Computed values

Zn12Au6Co in #166 was studied in DFT (r2SCAN), where its total spin moment equals 0.00 μB per formula unit.
Within DFT (r2SCAN), RuLaCa2O6 in #2 (remark: not the ground state) is found to have a total spin moment per formula unit of 3.0 μB.